DFT results

r2SCAN+rVV10 gives the 237Np Mössbauer spectrum of Li4Y3NpTe8 (space group R-3m) an isomer shift against NpAl2 (Np) of 22 mm/s.
HSE06 gives gadolinium oxide bromide (space group No. 129) a volume of 22.4 Å³/atom.
r2SCAN predicts that Sr2AlRhO6 (space group No. 225) has an absorption of a small sphere in water (400 to 700 nm) of 9.0 μm²/μm³ and an absorption of a small sphere in water (700 to 1350 nm) of 19 μm²/μm³.
r2SCAN with HSE06 band edges predicts that Zr on Dy's site in DyBi2O4I (space group P4/mmm) (in the growth that favours it most) has a formation energy with Fermi level at valence band top (charge +1) of -1.19 eV and a formation energy with Fermi level at valence band top (charge 0) of 0.98 eV.
r2SCAN predicts that SrZnP2 (space group No. 62) has an elastic constant (C11) of 106 GPa, an elastic constant (C12) of 26.0 GPa, an elastic constant (C13) of 33.9 GPa, an elastic constant (C22) of 146 GPa, an elastic constant (C23) of 24.6 GPa and an elastic constant (C33) of 117 GPa.
HSE06 predicts that Sr2ZrF8 (space group I-42m) has a calculated least direct gap of 8.94 eV and a calculated band gap with spin-orbit coupling of 8.80 eV.
r2SCAN gives BaZnSi (space group No. 194) an absorption of a small sphere in water (400 to 700 nm) of 13 μm²/μm³ and an absorption of a small sphere in water (700 to 1350 nm) of 4.9 μm²/μm³.
r2SCAN predicts that CuInSnS4 (space group Imma) has an electron mass (along b) of 0.34 m_e, an electron mass (along c) of 0.42 m_e and an electron mass (along a) of 0.60 m_e.
r2SCAN gives La5In4Al (space group No. 123) an elastic constant (C11) of 64.4 GPa, an elastic constant (C12) of 43.1 GPa, an elastic constant (C13) of 46.7 GPa, an elastic constant (C33) of 62.2 GPa, an elastic constant (C44) of 41.4 GPa and an elastic constant (C66) of 43.1 GPa.
HSE06+D3 gives tetragonal bismuth(III) oxyiodide (space group No. 129) an energy of formation of -1.00 eV/atom.
r2SCAN with HSE06 band edges gives sulfur replacing fluorine (S_{F}) in thorium nitride fluoride (space group No. 166) a transition level above valence band (0/-1) of 0.04 eV.
HSE06 gives ZnSiAsP (space group No. 24) a net moment of 0.00 μB/atom.
r2SCAN+rVV10 gives InGa2Bi2 (space group P4/mbm) a shear modulus of 13.3 GPa, a Young's modulus of 36.5 GPa, a Poisson ratio of 0.37, a density of 8.74 g/cm³, a hydrostatic bulk modulus of 46.2 GPa and a universal anisotropy index of 1.0.
r2SCAN predicts that ZnBeSe2 (space group No. 31) has a rms displacement at 298 K (Se, a) of 0.086 Å, a rms displacement at 298 K (Se, b) of 0.083 Å and a rms displacement at 298 K (Se, c) of 0.084 Å.
r2SCAN+rVV10 predicts that rubidium germanium trichloride (space group No. 11) has an electron mass (at 12° from the normal to the bc plane) of 1.2 m_e, an electron mass (along b) of 2.2 m_e and an electron mass (at 12° from c) of 2.9 m_e.
r2SCAN with HSE06 band edges predicts that Nb on ZnSe(001) (remark: this method failed a lab check: a barrier's change between two contacts on one III–V crystal; this method failed a lab check: a barrier's change between two nitrides or other such compounds on Si or Ge) has an electron barrier of 1.04 eV and a hole barrier of 1.25 eV.